Simulation summary

DFT (r2SCAN) predicts that SrAuO₂ (C2/m) (under uniaxial strain of -1.5% in the [010] direction) has an electron band mass of 0.53 m_0. DFT (r2SCAN) gives Pb2Cd(BO3)2 (C2/m) an electron band mass of 0.54 m_0.